tetragonal ordered Al0.5Ga0.5P0.5As0.5 [I-4m2, tetragonal] / GFN1-xTB (tight binding) / compression modulus: 80 GPa
CaMgPb [Pnma], (001) surface, ending in Ca over Pb / DFT (r2SCAN) / isotropic surface stress f (tensile positive): 0.0 N/m
monoclinic IrAg2LiF8 [P2/m, monoclinic] / r2SCAN+rVV10 / net magnetic moment μ: 0.0 μ_B/atom
Ag5(PO4)Se [P4/nmm], interstitial O, in the growth that favours it most / r2SCAN with HSE06 band edges (remark: further charges may be stable) / ΔEf(q = 0) with the Fermi energy at the VBM: 1.60 eV / ΔEf(q = -1) with the Fermi energy at the VBM: 3.07 eV / ΔEf(q = -2) with the Fermi energy at the VBM: 4.40 eV